First-principles data

GaPoBr (space group No. 14), V$_{Br}$ / r²SCAN+rVV10 with HSE06 band edges / number of unpaired electrons per defect of charge +1 0.00 / number of unpaired electrons per defect of charge 0 1 / number of unpaired electrons per defect of charge -1 0.00
ordered Sc$_{0.25}$Ga$_{0.75}$N (space group No. 8), Ga$_{N}$, position 2a, x/a = 0.31, y/b = 0, z/c = 0.3 / r²SCAN with HSE06 band edges (remark: further charges may be stable) / number of unpaired electrons per defect of charge +4 0.00 / number of unpaired electrons per defect of charge +3 1 / number of unpaired electrons per defect of charge +2 0.00 / number of unpaired electrons per defect of charge +1 1 / number of unpaired electrons per defect of charge 0 2 / number of unpaired electrons per defect of charge -1 1
Sn(IO$_3$)$_4$ (tin(IV) iodate) (space group No. 2), Li$_{i}$ / r²SCAN+rVV10 with HSE06 band edges (remark: further charges may be stable) / number of unpaired electrons per defect of charge +1 0.00 / number of unpaired electrons per defect of charge 0 1
Hf$_3$O$_3$N$_2$ (space group No. 8), V$_{O}$, position 2a, x/a = 0.91, y/b = 0, z/c = 0.82 / r²SCAN with HSE06 band edges / number of unpaired electrons per defect of charge +2 0.00 / number of unpaired electrons per defect of charge +1 1 / number of unpaired electrons per defect of charge 0 0.00 / number of unpaired electrons per defect of charge -1 1 / number of unpaired electrons per defect of charge -2 0.00
zinc-blende gallium(III) arsenide (space group No. 216), W$_{Ga}$ / r²SCAN with HSE06 band edges / number of unpaired electrons per defect of charge +1 2
Sr$_3$B$_2$S$_6$ (space group No. 15), Li$_{Sr}$, site multiplicity 4, Wyckoff letter e, coordinates 0 0.02 0.25 / r²SCAN with HSE06 band edges / number of unpaired electrons per defect of charge +1 0.00 / number of unpaired electrons per defect of charge 0 1 / number of unpaired electrons per defect of charge -1 0.00
LiInMo$_3$O$_8$ (space group No. 156), N$_{O}$, 3d site at (0.5, 0.5, 0.32) / r²SCAN with HSE06 band edges / number of unpaired electrons per defect of charge +1 0.00 / number of unpaired electrons per defect of charge 0 1 / number of unpaired electrons per defect of charge -1 0.00
HP2-silicon disulfide, Si$_{S}$, site multiplicity 4, Wyckoff letter e, coordinates 0.41 0.14 0.58 / r²SCAN with HSE06 band edges / number of unpaired electrons per defect of charge +2 0.00 / number of unpaired electrons per defect of charge +1 1 / number of unpaired electrons per defect of charge 0 0.00 / number of unpaired electrons per defect of charge -1 1
CaZr(SO$_4$)$_3$ (space group No. 161), Ca$_{i}$ / r²SCAN with HSE06 band edges (remark: further charges may be stable) / number of unpaired electrons per defect of charge +2 0.00 / number of unpaired electrons per defect of charge +1 1
BaSi(PO$_4$)$_2$ (space group No. 12), As$_{Si}$ / r²SCAN with HSE06 band edges / number of unpaired electrons per defect of charge +1 0.00 / number of unpaired electrons per defect of charge 0 1 / number of unpaired electrons per defect of charge -1 0.00 / number of unpaired electrons per defect of charge -2 1 / number of unpaired electrons per defect of charge -3 0.00
Ca$_2$AgBiS$_4$ (space group No. 42), V$_{Ca}$ / r²SCAN with HSE06 band edges (remark: further charges may be stable) / number of unpaired electrons per defect of charge -1 1 / number of unpaired electrons per defect of charge -2 0.00
ScInF4 (space group C2/c), In vacancy / r²SCAN with HSE06 band edges / number of unpaired electrons per defect of charge +1 0.00 / number of unpaired electrons per defect of charge 0 1 / number of unpaired electrons per defect of charge -1 0.00